DFT results

Compound & Symmetry & Case & Theory & Result \\
\hline
Y4In5 & P63/mcm & - & r2SCAN & absorption of a small sphere in water (400 to 700 nm) 19 μm²/μm³; absorption of a small sphere in water (700 to 1350 nm) 4.7 μm²/μm³ \\
monoclinic sodium antimony disulfide & - & sulfur-site nitrogen (NS), defect formation energy minimized over growth conditions & r2SCAN with HSE06 band edges & formation energy with Fermi level in mid gap 2.31 eV \\
Na3AsS4 & I-43m & - & HSE06 & theoretical band gap 2.84 eV \\
SrCu2Al9 & I41/amd & - & r2SCAN & states at the Fermi level 0.36 per eV per atom \\